First-principles data

## orthorhombic NbWGe$_{2}$Si$_{2}$ (space group Amm2, No. 38)
PBE results
cell volume V: 180.7 Å³
number of formula units Z: 2

## tetragonal SiS2 (space group I-42d)
r²SCAN results
cell volume V (12 atoms): 267.2 Å³

## monoclinic Al$_{4}$PAs$_{2}$Sb (space group Cm, No. 8)
PBEsol results
cell volume V: 378.5 Å³
number of atoms in the cell: 16

## orthorhombic BaCdAu$_{2}$Zn (space group F222, No. 22)
MACE-MPA-0 (machine-learned potential) results
cell volume V (20 atoms): 504.3 Å³

## hexagonal tungsten mononitride (WN) (space group P6$_{3}$mc, No. 186)
vdW-DF-cx results
cell volume V: 46.57 Å³
number of formula units Z: 2

## tetragonal Cd$_{2}$PtAg (space group P4/mmm, No. 123)
r²SCAN+SOC results
cell volume V (Z = 1): 71.35 Å³

## rhombohedral InAl$_{4}$P$_{4}$Sb (space group R3m, No. 160)
PET-MAD-S 1.6+D3(BJ) (machine-learned potential) results
cell volume V (hexagonal axes): 685.1 Å³
number of formula units Z: 3
volume per atom: 22.84 Å³

## orthorhombic EuPtAl$_{2}$ (space group Cmcm, No. 63)
PBEsol results
cell volume V: 320.1 Å³
number of formula units Z: 4

## LiVO3 (space group R-3)
r²SCAN+rVV10 results
cell volume V (hexagonal axes, Z = 6): 285.9 Å³

## Pu7AsBr12 (space group R-3)
r²SCAN+U results
cell volume V (hexagonal axes, 60 atoms): 2177 Å³
volume per atom: 36.28 Å³

## Ti2Al3 (space group P4/m)
PET-MAD-S 1.6 (machine-learned potential) results
cell volume V (10 atoms): 158.8 Å³

## monoclinic PtCo$_{2}$NiB$_{4}$ (space group Pm, No. 6)
PBEsol results
cell volume V: 67.38 Å³
number of formula units Z: 1

## La2Si2Sb (space group R-3m)
r²SCAN results
cell volume V (hexagonal axes): 401.6 Å³
number of formula units Z: 3
volume per atom: 26.77 Å³

## Zn2TiSnO6 (space group R3)
r²SCAN+rVV10 results
cell volume V (hexagonal axes): 319.8 Å³
number of formula units Z: 3
volume per atom: 10.66 Å³

## orthorhombic Bi$_{2}$OSe$_{2}$ (space group Cmc2$_{1}$, No. 36)
SevenNet-l3i5 (machine-learned potential) results
cell volume V (Z = 4): 501.2 Å³

## tetragonal titanium tritelluride (TiTe$_{3}$) (space group P4/mmm, No. 123)
LDA results
cell volume V (Z = 1): 105.8 Å³

## almandine (Fe$_{3}$Al$_{2}$Si$_{3}$O$_{12}$)
PBEsol, at 300 K with vibrations, on the crystal relaxed again in that results
cell volume V: 1541 Å³
number of atoms in the cell: 160

## monoclinic Ca$_{2}$Ag$_{2}$Al$_{3}$Ga$_{3}$ (space group C2, No. 5)
PBEsol results
cell volume V (20 atoms): 393.6 Å³

## tetragonal Hf$_{4}$RhAu (space group P4/mmm, No. 123)
MACE-MPA-0 (machine-learned potential) results
cell volume V: 117.4 Å³
number of atoms in the cell: 6

## VWCu2 (space group I4/mmm)
r²SCAN results
cell volume V: 207.7 Å³
number of atoms in the cell: 16

## monoclinic PtAu$_{2}$NiSi$_{4}$ (space group Pm, No. 6)
PBE results
cell volume V: 132.3 Å³
number of atoms in the cell: 8

## wurtzite gallium(III) antimonide (space group P6$_{3}$mc, No. 186)
AM05 results
cell volume V (4 atoms): 117.0 Å³

## Mn2NiCd (space group P4/mmm)
PBE results
cell volume V: 60.51 Å³
number of atoms in the cell: 4

## hexagonal Y$_{2}$Ge (space group P$\bar{6}$2m, No. 189)
r²SCAN results
cell volume V: 232.7 Å³
number of atoms in the cell: 9
volume per atom: 25.85 Å³